Calculated properties

According to DFT-PBEsol, zinc-blende SnC [F-43m, #216] has a mean linear thermal expansion coefficient at 300 K of 4.129 10⁻⁶/K, a mean Grüneisen parameter at 300 K of 0.868, a heat capacity at constant pressure at 300 K of 37.04 J/(mol K) and an entropy at 298.15 K of 40.32 J/(mol K).

According to DFT-PBEsol, ordered Mg2Sn0.5Ge0.5 [P4/mmm, #123] has a mean linear thermal expansion coefficient at 300 K of 15.93 10⁻⁶/K, a mean Grüneisen parameter at 300 K of 1.403, a heat capacity at constant pressure at 300 K of 71.49 J/(mol K) and an entropy at 298.15 K of 96.54 J/(mol K).

At the PET-OMAD-S (machine-learned potential) level, wurtzite-derived Mg2PN3 shows a mean linear thermal expansion coefficient at 300 K of 4.106 10⁻⁶/K, a mean Grüneisen parameter at 300 K of 0.747, a heat capacity at constant pressure at 300 K of 97.20 J/(mol K) and an entropy at 298.15 K of 77.34 J/(mol K).

At the DFT (r2SCAN) level, ScTiAl6 [Fm-3m, #225] shows a mean linear thermal expansion coefficient at 300 K of 11.35 10⁻⁶/K, a mean Grüneisen parameter at 300 K of 1.571, a heat capacity at constant pressure at 300 K of 180.24 J/(mol K) and an entropy at 298.15 K of 179.52 J/(mol K).